Computed values

When an As dopant on a N site next to an As dopant on a N site in wurtzite GaN is calculated with r²SCAN, the transition level above valence band (+2/+1) is 0.52 eV and the transition level above valence band (+1/0) is 0.77 eV. We ran r2SCAN with HSE06 band edges on a N dopant on a Se site in monoclinic Cu1 O1 Sb1 Se2 Sr1 [P2<sub>1</sub>/m] (Wyckoff 2e, x = 0.58, y = 0.25, z = 0.71) and found that its transition level above valence band (0/-1) is 0.06 eV and its transition level below conduction band (0/-1) is 1.81 eV. We ran HSE06 on a missing O atom in monoclinic As2 Cd3 O8 [P2<sub>1</sub>/c] (Wyckoff 4e, x = 0.12, y = 0.56, z = 0.11) (remark: further charges may be stable) and found that its transition level above valence band (+2/0) is 2.13 eV and its transition level below conduction band (+2/0) is 1.38 eV. When a K dopant on a Ba site in orthorhombic Ba1 Ga4 O7 [Pmn2<sub>1</sub>] is calculated with r2SCAN with HSE06 band edges (remark: further charges may be stable), the transition level above valence band (0/-1) is 1.39 eV and the transition level below conduction band (0/-1) is 3.20 eV.